[r²SCAN] BaPd2PtGa4 (space group R-3m): formation energy = -0.6 eV/atom
[r²SCAN] NpCr2Si2C (space group P4/mmm): volume = 14 Å³/atom
[r²SCAN] Rb2Sb2OF10 (space group P21/c), 121Sb Mössbauer spectroscopy: mean isomer shift against InSb = 9.72 mm/s
[r²SCAN] MgRh2P2 (space group I4/mmm): width of hyperbolic range = 0.00 eV, mean interband ε2 from 800 to 2500 nm = 30
[r²SCAN] ZrRh2Au (space group P4/mmm): resistivity times mean free path along worst axis = 15.5 ×10⁻¹⁶ Ω m², spin polarisation of current = -19 %
[r2SCAN+rVV10 with HSE06 band edges] film of lutetium(0001) on silver indium telluride (110) (remark: this method failed a lab check: a barrier's change between two metals on one substrate): electron barrier = -0.08 eV, hole barrier = 0.88 eV
[PET-MAD-S 1.6 (machine-learned potential)] Zn4Si3GeN8 (space group P1), at 3 GPa: volume = 10 Å³/atom
[DFT-LDA] Zr3PTe14 (space group P1), far pair (remark: doubtful: it includes the strain energy of another functional's geometry): interaction energy of the pair (negative for attraction) = -0.007 eV